Calculated properties

We ran HSE on KLiS in P4/nmm and found that its unit cell volume is 129.2 Å³ and its number of formula units Z is 2. We ran GGA-PBEsol on HgP4 in P21/c and found that its unit cell volume (Z = 2) is 208.3 Å³ and its volume per atom is 20.83 Å³. When Nb3W2V in P4/mmm is calculated with r²SCAN, the unit cell volume (6 atoms) is 98.88 Å³. When GeP in Cmc21 is calculated with rev-vdW-DF2, the volume of the unit cell is 1052 Å³, the number of formula units Z is 24 and the volume per atom is 21.91 Å³. We ran AM05 on CdMg3Te4 in Pmm2 and found that its volume of the conventional unit cell (8 atoms) is 275.7 Å³. When In2Sc5TiAg4 in I4/mmm is calculated with GGA-PBEsol, the volume of the conventional unit cell is 473.6 Å³ and the number of atoms in the cell is 24. When DyCr6Ge6 in Amm2 is calculated with r²SCAN, the unit-cell volume is 410.0 Å³, the number of formula units Z is 2 and the volume per atom is 15.77 Å³. When PtCuAg2 in P4mm is calculated with MACE-MPA-0 (machine-learned potential), the volume of the conventional unit cell is 63.41 Å³ and the number of formula units Z is 1. When zinc-blende GaAs in F-43m is calculated with r²SCAN, the unit cell volume (8 atoms) is 182.1 Å³ and the volume per atom is 22.76 Å³. When MgCd2SeTe2 in Immm is calculated with r²SCAN, the cell volume V (12 atoms) is 310.9 Å³. We ran r²SCAN on Al5N4As in I-4 and found that its unit cell volume (Z = 2) is 244.9 Å³. We ran GGA-PBEsol on La3CuHfSe7 in P63 (remark: doubtful: it relaxed to a cell whose proportions differ from the given one's by over 8%) and found that its conventional cell volume (Z = 2) is 609.1 Å³ and its volume per atom is 25.38 Å³. When CdInAlO4 in R3m is calculated with GGA-PBE, the cell volume V (hexagonal axes) is 266.9 Å³, the number of atoms in the cell is 21 and the volume per atom is 12.71 Å³. We ran revTPSS on Pb2Nb2O3(SeO3)4 in C2/c and found that its unit-cell volume (92 atoms) is 1470 Å³. We ran PET-OMAD-S (machine-learned potential) on Li2CdSiTe4 in I-4 and found that its cell volume (16 atoms) is 483.8 Å³. We ran r²SCAN on orthorhombic Ca2Ge and found that its unit cell volume (12 atoms) is 332.6 Å³. When AgI in F-43m is calculated with HSE, the unit cell volume (8 atoms) is 290.7 Å³. When Fe6ZnInN2 in R-3m is calculated with r²SCAN, the conventional cell volume (hexagonal axes) is 348.6 Å³ and the number of formula units Z is 3. When CaLi2SiSTe3 in Cm is calculated with mBEEF (remark: doubtful: it relaxed to a cell whose proportions differ from the given one's by over 8%), the cell volume (Z = 2) is 437.5 Å³ and the volume per atom is 27.34 Å³. We ran GGA-PBEsol on HfNb2N3 in P-3m1 and found that its cell volume V (Z = 1) is 64.61 Å³. When Ti3V in Fm-3m is calculated with r²SCAN, the unit cell volume (Z = 4) is 269.8 Å³ and the volume per atom is 16.86 Å³. When Ti8Nb in I4/mmm is calculated with r²SCAN, the unit cell volume is 313.7 Å³ and the number of formula units Z is 2. We ran EAM (force field) on Fe4Pd3Pt in C222 and found that its cell volume (16 atoms) is 209.8 Å³. When NiCu2Al3 in R3m is calculated with r²SCAN, the cell volume V (hexagonal axes, Z = 3) is 245.7 Å³.